First-principles data

Q: What does SevenNet-0 (machine-learned potential) give for La<sub>3</sub>Mn<sub>2</sub>Sb<sub>3</sub>O<sub>14</sub> in R-3m, No. 166?
A: The cell volume (hexagonal axes, Z = 3) is 907.2 Å³ and the volume per atom is 13.74 Å³.

Task: estimate the r2SCAN result for Hf<sub>2</sub>ZrVN<sub>4</sub> in Pmmm, No. 47.
Answer: cell volume 90.17 Å³ and number of atoms in the cell 8

Task: estimate the SevenNet-l3i5 (machine-learned potential) result for TaGeSi in F222, No. 22.
Answer: cell volume (Z = 8) 377.5 Å³ and volume per atom 15.73 Å³

Task: estimate the r2SCAN+U+rVV10 result for MnAlReO7 in P-3.
Answer: cell volume 227.0 Å³, number of formula units Z 2 and volume per atom 11.35 Å³